First-principles data

r2SCAN+rVV10 predicts that C11H8Br2 (P21) has an effective mass of electrons of 3.50 m₀.
r2SCAN+U predicts that MgMn5Ti(PO4)6 (P1) has an effective mass of electrons of 13.00 m₀.
DFT (r2SCAN) predicts that K₂PdBrF₃ (Amm2, no. 38) has an effective mass of electrons of 1.40 m₀.
r2SCAN+rVV10 predicts that O'-form P₂O₅ has an effective mass of electrons of 0.56 m₀.
DFT (r2SCAN) predicts that LaNiNb2O7F (P4/mmm) has an effective mass of electrons of 4.46 m₀.
r2SCAN+U gives Co₆OF₁₁ (Amm2, no. 38) an effective mass of electrons of 16.00 m₀.
r2SCAN+U predicts that RaMn(CO₃)F₂ (P6₃/m, no. 176) has an effective mass of electrons of 0.51 m₀.
DFT (r2SCAN) gives ordered Mg₀.₂₅Cd₀.₇₅Se₀.₂₅Te₀.₇₅ (Amm2, no. 38) an effective mass of electrons of 0.12 m₀.
DFT (PBEsol) predicts that ordered In₀.₂₅Al₀.₇₅P₀.₅Sb₀.₅ (Amm2, no. 38) (remark: doubtful: the gap is so narrow that the bands may be inverted) has an effective mass of electrons of 0.12 m₀.
DFT (PBEsol) predicts that BaTiPb2O6 (F-43m) has an effective mass of electrons of 0.37 m₀.
hybrid DFT (HSE06) gives ordered Mg₀.₅Hg₀.₅S (P3m1, no. 156) an effective mass of electrons of 0.16 m₀.
r2SCAN+rVV10 gives Rb₂TlNbCl₆ (I4/m, no. 87) an effective mass of electrons of 4.40 m₀.
vdW-DF2 gives HgSiF6 (R-3) an effective mass of electrons of 0.65 m₀.
r2SCAN+rVV10 gives CsTl₂Sn₂Cl₇ (Imm2, no. 44) an effective mass of electrons of 1.50 m₀.
DFT (r2SCAN) predicts that K₄Pa₃NbO₁₂ (Im3̄m, no. 229) has an effective mass of electrons of 11.00 m₀.
r2SCAN+rVV10 predicts that Bi2SnSe4 (R-3m) has an effective mass of electrons of 0.20 m₀.
r2SCAN+D3(BJ) predicts that Mg₆TeS₅ (Cm, no. 8) has an effective mass of electrons of 0.28 m₀.
r2SCAN+rVV10 gives C14H14O3P2S (P-1) an effective mass of electrons of 2.30 m₀.
DFT (r2SCAN) gives OsAsSe (P2₁/c, no. 14) an effective mass of electrons of 1.27 m₀.
DFT (PBEsol) gives Cs4Au2SbP (Amm2) an effective mass of electrons of 0.44 m₀.
DFT (r2SCAN) gives Rb₃CuO₂ (P2₁/c, no. 14) an effective mass of electrons of 0.77 m₀.
DFT (r2SCAN) gives KCuRhF6 (Imma) an effective mass of electrons of 15.00 m₀.
r2SCAN+rVV10 predicts that C₆H₁₂N₂O₅S (P1̄, no. 2) has an effective mass of electrons of 2.90 m₀.
r2SCAN+rVV10 gives Rb₅H₄Cl (Immm, no. 71) an effective mass of electrons of 0.65 m₀.
DFT (r2SCAN) gives ordered Ge₀.₁₈₇₅Si₀.₈₁₂₅ (P1, no. 1) an effective mass of electrons of 0.28 m₀.
DFT (r2SCAN) gives PbLuCuS₃ (Cmcm, no. 63) an effective mass of electrons of 0.59 m₀.
TPSS gives Rb₂AuCl (R3̄m, no. 166) an effective mass of electrons of 0.48 m₀.
DFT (PBEsol) gives TlRbLi2Te2 (P4mm) (remark: doubtful) an effective mass of electrons of 0.39 m₀.
BEEF-vdW predicts that Pb₂CdSnS₄ (R3̄m, no. 166) has an effective mass of electrons of 0.19 m₀.
DFT (r2SCAN) predicts that RaScF₅ (Cmcm, no. 63) has an effective mass of electrons of 7.20 m₀.
DFT (r2SCAN) predicts that CaLa₂NpN₄ (Fmm2, no. 42) has an effective mass of electrons of 0.75 m₀.
r2SCAN+rVV10+SOC gives Sc₂BiSbSe₆ (Cm, no. 8) an effective mass of electrons of 0.47 m₀.